First-principles data

Sr2Au7Zn [P-4m2]
functional: DFT (r2SCAN)
plasma energy ħω_p: 4.35 eV
root-mean-square Fermi velocity: 5.71 ×10⁵ m/s
interconnect figure of merit ρλ: 16.9 ×10⁻¹⁶ Ω m²
minimum unscreened plasma frequency: 3.98 eV
maximum Drude plasma frequency: 5.00 eV
ρ$_{0λ}$ along the best axis: 12.7 ×10⁻¹⁶ Ω m²

Hf$_{3}$SiN [Cmcm, No. 63]
functional: DFT (r2SCAN)
plasma energy ħω_p: 3.50 eV
root-mean-square Fermi velocity: 4.24 ×10⁵ m/s
interconnect figure of merit ρλ: 18.4 ×10⁻¹⁶ Ω m²
minimum unscreened plasma frequency: 2.45 eV
maximum Drude plasma frequency: 4.59 eV
ρ$_{0λ}$ along the best axis: 11.2 ×10⁻¹⁶ Ω m²

Al$_{5}$Mg$_{3}$ [P6$_{3}$/mmc, No. 194]
functional: DFT (r2SCAN)
plasma energy ħω_p: 5.09 eV
root-mean-square Fermi velocity: 7.71 ×10⁵ m/s
interconnect figure of merit ρλ: 15.7 ×10⁻¹⁶ Ω m²
minimum unscreened plasma frequency: 5.06 eV
maximum Drude plasma frequency: 5.15 eV
ρ$_{0λ}$ along the best axis: 15.6 ×10⁻¹⁶ Ω m²

Sn$_{4}$RhS$_{8}$ [R$\bar{3}$m, No. 166]
functional: DFT (r2SCAN)
plasma energy ħω_p: 2.54 eV
root-mean-square Fermi velocity: 4.86 ×10⁵ m/s
interconnect figure of merit ρλ: 40.1 ×10⁻¹⁶ Ω m²
minimum unscreened plasma frequency: 2.46 eV
maximum Drude plasma frequency: 2.58 eV
ρ$_{0λ}$ along the best axis: 39.0 ×10⁻¹⁶ Ω m²

YMg2Bi2 [P-3m1]
functional: r2SCAN+rVV10
plasma energy ħω_p: 3.67 eV
root-mean-square Fermi velocity: 5.75 ×10⁵ m/s
interconnect figure of merit ρλ: 22.4 ×10⁻¹⁶ Ω m²
minimum unscreened plasma frequency: 0.95 eV
maximum Drude plasma frequency: 4.44 eV
ρ$_{0λ}$ along the best axis: 15.4 ×10⁻¹⁶ Ω m²

PtTiP [Pnma, No. 62]
functional: DFT (r2SCAN)
plasma energy ħω_p: 1.05 eV
root-mean-square Fermi velocity: 1.78 ×10⁵ m/s
interconnect figure of merit ρλ: 87.7 ×10⁻¹⁶ Ω m²
minimum unscreened plasma frequency: 0.77 eV
maximum Drude plasma frequency: 1.31 eV
ρ$_{0λ}$ along the best axis: 61.2 ×10⁻¹⁶ Ω m²

Ga$_{2}$FeTeO$_{8}$ [Cmmm, No. 65]
functional: r2SCAN+U
plasma energy ħω_p: 1.93 eV
root-mean-square Fermi velocity: 2.85 ×10⁵ m/s
interconnect figure of merit ρλ: 49.6 ×10⁻¹⁶ Ω m²
minimum unscreened plasma frequency: 0.52 eV
maximum Drude plasma frequency: 3.18 eV
ρ$_{0λ}$ along the best axis: 22.5 ×10⁻¹⁶ Ω m²

Sc$_{6}$C$_{2}$AsS$_{3}$ [C2/m, No. 12]
functional: DFT (r2SCAN)
plasma energy ħω_p: 3.14 eV
root-mean-square Fermi velocity: 5.81 ×10⁵ m/s
interconnect figure of merit ρλ: 29.8 ×10⁻¹⁶ Ω m²
minimum unscreened plasma frequency: 2.68 eV
maximum Drude plasma frequency: 3.54 eV
ρ$_{0λ}$ along the best axis: 24.1 ×10⁻¹⁶ Ω m²

Nb$_{5}$As$_{3}$ [Pnma, No. 62]
functional: DFT (r2SCAN)
plasma energy ħω_p: 1.90 eV
root-mean-square Fermi velocity: 2.08 ×10⁵ m/s
interconnect figure of merit ρλ: 31.1 ×10⁻¹⁶ Ω m²
minimum unscreened plasma frequency: 1.63 eV
maximum Drude plasma frequency: 2.13 eV
ρ$_{0λ}$ along the best axis: 25.3 ×10⁻¹⁶ Ω m²

LaAg5 [P6/mmm]
functional: DFT (r2SCAN)
plasma energy ħω_p: 4.88 eV
root-mean-square Fermi velocity: 6.70 ×10⁵ m/s
interconnect figure of merit ρλ: 14.5 ×10⁻¹⁶ Ω m²
minimum unscreened plasma frequency: 4.36 eV
maximum Drude plasma frequency: 5.12 eV
ρ$_{0λ}$ along the best axis: 13.6 ×10⁻¹⁶ Ω m²

Al$_{3}$Ga$_{4}$MgSr$_{2}$ [P$\bar{4}$m2, No. 115]
functional: DFT (r2SCAN)
plasma energy ħω_p: 4.11 eV
root-mean-square Fermi velocity: 8.07 ×10⁵ m/s
interconnect figure of merit ρλ: 25.1 ×10⁻¹⁶ Ω m²
minimum unscreened plasma frequency: 2.02 eV
maximum Drude plasma frequency: 4.83 eV
ρ$_{0λ}$ along the best axis: 18.8 ×10⁻¹⁶ Ω m²

Al$_{2}$VTa [I4/mmm, No. 139]
functional: DFT (r2SCAN)
plasma energy ħω_p: 4.82 eV
root-mean-square Fermi velocity: 5.35 ×10⁵ m/s
interconnect figure of merit ρλ: 12.5 ×10⁻¹⁶ Ω m²
minimum unscreened plasma frequency: 4.15 eV
maximum Drude plasma frequency: 5.94 eV
ρ$_{0λ}$ along the best axis: 9.14 ×10⁻¹⁶ Ω m²